GGA-PBE predicts that In2Ni3Ce (No. 191) has a cell volume V of 324.5 Å³ and a number of atoms in the cell of 18.